Simulation summary

According to r²SCAN, PtZnPb2O6 (R3) (R3-type order, 74% pairs of dissimilar atoms) (remark: doubtful: it includes the strain energy of another functional's geometry) has an energy relative to the R3 order with 68% unlike pairs of -17.88 meV/atom.
At the DD-RSH-CAM level, an O vacancy (VO) in beta-lithium orthotantalate (Wyckoff position 8f (0.2, 0.12, 0.37)) (remark: further charges may be stable) shows a transition level above valence band (-1/-2) of 6.72 eV and a transition level below conduction band (-1/-2) of 1.23 eV.
At the r²SCAN level, Y2Zn2Sn (Cmmm) shows a wavelength (dip in reflectance) of 460 nm and a reflectance (dip in reflectance) of 47 %.
According to r²SCAN, TaOs2 (I41/amd) (along: 0 0 1) has an ideal tensile strength along c of 41.5 GPa and a tensile strain at the peak stress of 18 %.
According to r²SCAN, La2Ir4InSn3 (P-4m2) has a shear modulus of 30.0 GPa, a Young's modulus of 83.7 GPa, a Poisson ratio of 0.40, a density of 11.5 g/cm³, a hydrostatic bulk modulus of 134 GPa and a universal anisotropy index of 0.15.
According to r²SCAN+rVV10, AgSn2As3 (Cc) has a shear modulus of 22.7 GPa, a Young's modulus of 60.4 GPa, a Poisson ratio of 0.33, a density of 5.77 g/cm³, a hydrostatic bulk modulus of 58.9 GPa and a universal anisotropy index of 0.71.
At the r²SCAN level, a (31-2)-oriented Cu5Zn2Ga2 surface (C2/m) (terminated by Cu5Zn2Ga2 over Cu5Zn2Ga2) shows an outer atoms move out from slab middle (Zn) of 0.06 Å.
According to G0W0 from r²SCAN (with r²SCAN's spin-orbit coupling added), SrSi(BO3)2 (R-3) has a calculated least direct gap by G0W0 with spin-orbit coupling of 9.26 eV and a calculated excess of the least direct gap over the band gap by G0W0 with spin-orbit coupling of 0.24 eV.
According to r²SCAN, Lu(OH)Se (P2_1/m) has an electron density of states mass of 2.2 m_e, an effective density of conduction states at 300 K of 8.4e+19 per cm³, a distance to the next conduction band of 0.40 eV, a hole mass of 0.73 m_e, a hole density of states mass of 1.8 m_e and an effective density of valence states at 300 K of 6.3e+19 per cm³.
At the r²SCAN + SOC level, electrons in Cs2SnSe3 (C2/m) shows a Seebeck coefficient at 900 K (doping 1e+18 per cm³) of -724 μV/K, a Seebeck coefficient at 900 K (doping 1e+19 per cm³) of -526 μV/K, a Seebeck coefficient at 900 K (doping 1e+20 per cm³) of -328 μV/K and a Seebeck coefficient at 900 K (doping 1e+21 per cm³) of -134 μV/K.
At the r²SCAN+D3(BJ) level, molybdenum diarsenide (C2/m) (under uniaxial strain of +4.5% in the [001] direction, other dimensions fixed) shows a density of states within about 0.2 eV of the Fermi level of 0.269 states/eV per atom, an energy relative to the unstrained cell of 28.11 meV/atom and a uniaxial stress, positive in tension of 11.56 GPa.
At the r²SCAN+rVV10 with HSE06 band edges level, a film of BaS3(101) [P-42_1m] on Cs2TeBr6(111) [Fm-3m] shows a valence offset (film less substrate) of 1.65 eV and a conduction offset (film less substrate) of 1.66 eV.